Computed values

r²SCAN gives CaBaLiRbH6 in F-43m, cubic a cell volume of 621.6 Å³, a number of formula units Z of 4 and a volume per atom of 15.54 Å³.
r²SCAN predicts that Pt2Ir6B8IBr2 in P-1, triclinic has a unit cell volume (Z = 2) of 740.2 Å³.